Calculated properties

* monoclinic C5 Fe1 O5 (C2/c), pressurized to 2 GPa: HSE06+BSE energy of the lowest bright exciton 2.609 eV
* tetragonal La1 O2 Te1 Y1 (I4mm), 600 K: r2SCAN meta-GGA frequency below which heat is carried (50%) 74 cm-1, frequency below which heat is carried (90%) 392 cm-1